First-principles data

Ba8SrSb6 in R-3 by r2SCAN+rVV10 => unit cell volume (hexagonal axes) 1953 Å³, number of formula units Z 3
rock-salt ScN by DFT-LDA => cell volume V (Z = 4) 86.98 Å³
Hf4GaAlN2 in Amm2, no. 38 by DFT (r2SCAN) => unit cell volume 246.5 Å³, number of formula units Z 2, volume per atom 15.41 Å³
Al4PAs2Sb in P3m1 by DFT (PBE) => cell volume 195.1 Å³, number of atoms in the cell 8
HfZr2As3 in I4/mmm, no. 139 by DFT (r2SCAN) => unit cell volume (12 atoms) 241.7 Å³
BaSrHgSn in Amm2, no. 38 by DFT (r2SCAN) => cell volume V 298.3 Å³, number of atoms in the cell 8
TiTaAgAl in Pmmm by DFT (PBEsol) (remark: doubtful: it relaxed to a cell whose proportions differ from the given one's by over 8%) => cell volume (4 atoms) 64.90 Å³
In2Al2N3P in C2, no. 5 by DFT (r2SCAN) => unit cell volume (16 atoms) 236.8 Å³